Simulation summary

DFT-PBEsol predicts that cubic NiSi in #216 has a conventional cell volume of 131.5 Å³ and a number of atoms in the cell of 8.
r²SCAN+D3(BJ) gives CaS2 in Pa-3 a unit cell volume (Z = 4) of 287.9 Å³.
DFT-PBE gives trigonal CdHgSeTe in #156 a conventional cell volume of 133.7 Å³ and a number of formula units Z of 1.
DFT-r2SCAN predicts that KRuF6 in R-3m has a unit cell volume (hexagonal axes) of 358.1 Å³ and a number of formula units Z of 3.
SevenNet-0 (machine-learned potential) gives RuCo6Ni in P4/mmm a cell volume V of 89.04 Å³ and a number of formula units Z of 1.
MACE-MPA-0 (machine-learned potential) gives orthorhombic In₂Ga₃N₂As₃ in #44 (remark: doubtful: it relaxed to a cell whose proportions differ from the given one's by over 8%) a conventional cell volume (Z = 2) of 399.5 Å³ and a volume per atom of 19.98 Å³.
DFT-PBEsol gives KNbO3 in Amm2 a unit-cell volume of 128.2 Å³ and a number of atoms in the cell of 10.
PET-OMat-S+D3(BJ) (machine-learned potential) predicts that tetragonal MgZnSi₂N₄ in #82 has a volume of the conventional unit cell of 166.5 Å³, a number of formula units Z of 2 and a volume per atom of 10.41 Å³.